{"compound": "Sr2PtIrO6", "space_group": "C2/m, No. 12", "method": "r2SCAN and HSE06", "highest infrared-active longitudinal optical mode frequency [cm-1]": 719}
{"compound": "Cs4NaCd3F12", "space_group": "Im-3m, No. 229", "method": "DFT (r2SCAN)", "Cd local moment [Bohr magnetons]": 0.08}
{"compound": "CoIr3Sb4Te4", "space_group": "R3, No. 146", "method": "vdW-DF3-opt1", "remark": "doubtful", "electron band mass [mₑ]": 0.30}
{"compound": "SnO", "space_group": "Pmn2_1, No. 31", "system": "Cl dopant on an O site (Cl_O)", "method": "r2SCAN+rVV10 with HSE06 band edges", "remark": "further charges may be stable", "zero-phonon line energy E_ZPL for capture of a hole by the defect with charge -1 [eV]": 1.54, "dFC (hole capture, initial charge state -1) [eV]": 0.56, "average phonon energy ⟨ħω⟩ for hole trapping at a defect of charge -1 [meV]": 23, "classical barrier height Eb for nonradiative h⁺ capture at q = -1 [eV]": 0.44, "PL band maximum ħω_max for radiative capture of a VBM hole in charge state -1 [eV]": 0.98, "full width at half maximum of the emission band at 300 K for hole capture at charge -1 [eV]": 0.41}
{"compound": "FeRh2Pt6", "space_group": "P4_2/mnm, No. 136", "method": "DFT (r2SCAN)", "magnetic moment per atom [μB per atom]": 0.65}
{"compound": "FeMo2S4", "space_group": "C2/c, No. 15", "method": "DFT (r2SCAN)", "average spin moment per Fe atom including induced moments [Bohr magnetons]": 3.8}
{"compound": "CsRb2MnH6", "space_group": "Fm-3m, No. 225", "method": "DFT (r2SCAN)", "Cs 5p electron count per atom (filled states)": 5.9, "occupied Cs 5p band center relative to the Fermi level [eV]": -11.13, "Rb 4p electron count per atom (filled states)": 6.0, "occupied Rb 4p band center relative to the Fermi level [eV]": -13.57, "Mn 3d electron count per atom (filled states)": 5.7, "occupied Mn 3d band center relative to the Fermi level [eV]": -3.37}
{"compound": "RuAl2(101) on top of SrN2O6(100)", "method": "r2SCAN+rVV10 with HSE06 band edges", "hole barrier from RuAl2 into SrN2O6 [eV]": 4.81, "electron barrier from SrN2O6 into RuAl2 [eV]": -0.38}
{"compound": "SrGa2Si2", "space_group": "I4/mmm", "method": "DFT (r2SCAN)", "electric field gradient Vzz at Sr [×10²¹ V/m²]": -0.97, "EFG asymmetry (Sr)": 0.00, "magnitude of the Sr quadrupole coupling constant [MHz]": 7.15, "highest-frequency Sr NQR line [MHz]": 1.19, "electric field gradient Vzz at Ga [×10²¹ V/m²]": -5.17, "EFG asymmetry (Ga)": 0.00}
{"compound": "Ta3AgAu", "space_group": "Fmm2", "system": "Fmm2 order", "method": "hybrid DFT (HSE06)", "remark": "doubtful: it includes the strain energy of another functional's geometry", "formation energy from the elements [eV atom⁻¹]": -0.02}
{"compound": "CuGaS2(103) contacted by tetragonal MoO2(100)", "method": "r2SCAN+rVV10 with HSE06 band edges", "remark": "this method failed a lab check: a barrier's change between two metals on one substrate", "ΦBn [eV]": 1.59, "ΦBp [eV]": 0.60}
{"compound": "hexagonal CdS(11-20) on top of rhombohedral Al2O3(01-12), coincidence cell 3", "method": "r2SCAN+rVV10 with HSE06 band edges", "hole barrier from CdS into Al2O3 [eV]": 1.72, "electron barrier from Al2O3 into CdS [eV]": -4.28}
{"compound": "In2Bi", "space_group": "Cmcm, No. 63", "method": "r2SCAN+rVV10", "reflectivity for light of wavelength 450 nm [%]": 80, "reflectivity for light of wavelength 550 nm [%]": 76, "reflectivity for light of wavelength 633 nm [%]": 73, "reflectivity for light of wavelength 650 nm [%]": 73}
{"compound": "RbAlAsH", "space_group": "P3m1", "method": "hybrid DFT (HSE06)", "mean atomic volume [Å³ per atom]": 23.1}
{"compound": "Cu2Ga2TeSe3", "space_group": "C2, No. 5", "method": "r2SCAN with spin–orbit coupling", "remark": "The undoped crystal's own electrons and holes change the coefficient by 10 μV/K or more up to 10¹⁸ per cm³ at 600 K and up to 10¹⁹ at 900 K, and the second set's often at heavier doping and lower temperature too. Those values, of which some even have their sign reversed, hang on the gap, and on giving electrons and holes the same relaxation time. r2SCAN usually makes a gap too narrow. HSE06 gives these bands a gap of 1.22 eV", "Seebeck coefficient along the most conductive principal axis at 300 K without doping [uV/K]": -613, "Seebeck coefficient along the most conductive principal axis at 600 K without doping [uV/K]": -332, "Seebeck coefficient along the most conductive principal axis at 900 K without doping [uV/K]": -219, "undoped Seebeck coefficient along the second-best conducting direction at 300 K [uV/K]": -683, "undoped Seebeck coefficient along the second-best conducting direction at 600 K [uV/K]": -335, "undoped Seebeck coefficient along the second-best conducting direction at 900 K [uV/K]": -219}
{"compound": "Mg5HfIr6", "space_group": "Cmmm, No. 65", "method": "DFT (r2SCAN)", "imaginary part of the interband dielectric function at 3 eV": 10, "imaginary part of the interband dielectric function at 5 eV": 8.7}
{"compound": "NiCuZn", "space_group": "Imm2, No. 44", "method": "DFT (r2SCAN)", "absorption cross section per particle volume (C_abs/V) for a small sphere immersed in water, 400 to 700 nm [μm²/μm³]": 21, "absorption cross section per particle volume (C_abs/V) for a small sphere immersed in water, 700 to 1350 nm [μm²/μm³]": 4.3}
{"compound": "YCuSn", "space_group": "P63/mmc", "method": "r2SCAN+rVV10", "magnetic moment per atom [μB per atom]": 0.00}
{"compound": "Au2Pb–diamond(100) interface", "method": "DFT (r2SCAN)", "specific interface energy γi [J m-2]": 4.78}
{"compound": "Mo5Mn(116) slab", "space_group": "P4/mmm, No. 123", "method": "DFT (r2SCAN)", "specific surface energy [J m-2]": 2.92}
{"compound": "Ba3Ti2O7", "space_group": "I4/mmm, No. 139", "method": "MACE-MPA-0 (machine-learned potential)", "mean atomic volume [Å³ per atom]": 14.7}
{"compound": "KNa2TlBrCl3", "space_group": "Pm", "system": "-1.5% biaxial strain in the (001) plane", "method": "SevenNet-0 (machine-learned potential)", "remark": "without LO-TO splitting", "highest Γ-point phonon frequency [cm-1]": 158}
{"compound": "PbZrO3(100) on top of MgAl2O4(110), coincidence cell 2", "method": "r2SCAN+rVV10 with HSE06 band edges", "hole barrier from PbZrO3 into MgAl2O4 [eV]": 2.25, "electron barrier from MgAl2O4 into PbZrO3 [eV]": -1.49}
{"compound": "InSb3STe5", "space_group": "Pm, No. 6", "method": "MACE-MPA-0+D3(BJ) (machine-learned potential)", "formation energy from the elements [eV atom⁻¹]": -0.20}